{"compound": "Ba₄Hf₃TiO₁₂", "space_group": "P4/mmm, tetragonal", "method": "Meep, on r²SCAN with the gap of HSE06", "metalens zone efficiency at 532 nm [%]": 33.6}